Au8InGe2 (C2/m) was studied in r2SCAN meta-GGA, where its field gradient Vzz (In) equals -11.0 ×10²¹ V/m², its field gradient's asymmetry (In) equals 0.34, its quadrupole coupling size (In) equals 205 MHz, its highest NQR line (In) equals 33.8 MHz, its field gradient Vzz (Ge) equals -2.90 ×10²¹ V/m² and its field gradient's asymmetry (Ge) equals 0.42.